Calculated properties

- monoclinic Sc₃TeS in P2₁/m, No. 11: DFT-r2SCAN volume of the conventional unit cell 212.2 Å³, number of formula units Z 2
- trigonal SrMgCu₂Ag₂ in P-3m1, No. 164: DFT-r2SCAN cell volume V 123.7 Å³, number of atoms in the cell 6
- triclinic Ba₄Bi₃SbO₁₀ in P1, No. 1: DFT-PBEsol volume of the unit cell 326.1 Å³, number of formula units Z 1
- hexagonal molybdenum ditelluride in P6₃mc, No. 186: r²SCAN+rVV10 unit cell volume (12 atoms) 312.8 Å³, volume per atom 26.07 Å³
- Al4As2Se3 in P42/mcm: r²SCAN+rVV10 unit cell volume (Z = 4) 875.9 Å³, volume per atom 24.33 Å³
- orthorhombic Ni₅Tl in Cmmm, No. 65: DFT-PBEsol unit cell volume 144.7 Å³, number of formula units Z 2, volume per atom 12.06 Å³
- orthorhombic IrRuPt₂O₈ in Immm, No. 71: HSEsol (remark: doubtful) unit cell volume 248.7 Å³, number of atoms in the cell 24, volume per atom 10.36 Å³
- MnAu2Sn in Fm-3m: DFT (LDA) unit-cell volume (16 atoms) 278.6 Å³
- Ca2PdI2 in P-3m1: r²SCAN+rVV10 unit cell volume (Z = 1) 167.0 Å³, volume per atom 33.40 Å³
- Si2CGe in Pm: GFN1-xTB (tight binding) unit cell volume (8 atoms) 134.0 Å³, volume per atom 16.74 Å³
- Zr2TiC3 in Immm: DFT-PBE unit cell volume 145.3 Å³, number of atoms in the cell 12
- rhombohedral silver sulfide bromide in R3, No. 146: DFT-PBEsol conventional cell volume (hexagonal axes) 317.0 Å³, number of atoms in the cell 15
- orthorhombic ZrSe₅ in Cmcm, No. 63: r²SCAN+D3(BJ) cell volume (Z = 4) 629.9 Å³
- tetragonal ZrTi₂N₃ in P4/nmm, No. 129: DFT-r2SCAN unit-cell volume 125.7 Å³, number of atoms in the cell 12
- cubic titanium monoantimonide in P2₁3, No. 198: DFT-r2SCAN unit-cell volume (Z = 4) 156.8 Å³
- tetragonal CaPt₂P₂ in I4/mmm, No. 139: DFT-PBEsol cell volume V 166.3 Å³, number of atoms in the cell 10
- tetragonal La₅Ir₂Au in I4/mcm, No. 140: DFT-r2SCAN volume of the conventional unit cell (Z = 4) 899.8 Å³
- rhombohedral yttrium monoxide in R-3m, No. 166: DFT-r2SCAN cell volume V (hexagonal axes, 12 atoms) 216.8 Å³
- tetragonal TaAl in P4/mmm, No. 123: MACE-MPA-0 (machine-learned potential) unit-cell volume (Z = 1) 33.33 Å³, volume per atom 16.67 Å³
- hexagonal mercuric sulfide in P6₃mc, No. 186: SevenNet-0+D3(BJ) (machine-learned potential) unit cell volume 208.4 Å³, number of formula units Z 4
- SiTiN in Pmn21: DFT-PBEsol unit cell volume (6 atoms) 71.84 Å³
- orthorhombic MgAu₂ in Cmcm, No. 63: DFT-r2SCAN cell volume V (Z = 4) 208.7 Å³
- In3Se4 in R-3m: rVV10 unit-cell volume (hexagonal axes, 21 atoms) 555.8 Å³
- tetragonal LiCoF₄ in I4₁md, No. 109: DFT-r2SCAN volume of the unit cell (24 atoms) 251.8 Å³